{"compound": "Ce₂SeCl₂F₂", "space_group": "R3̄m", "method": "r2SCAN+rVV10", "energy difference from the first conduction band to the next with the same spin [eV]": 0.00, "mh* (DOS) [m_0]": 23, "300 K effective density of valence-band states NV [cm⁻³]": 2.9e+21, "valence-band separation Ev1 − Ev2 within the VBM spin channel [eV]": 0.00}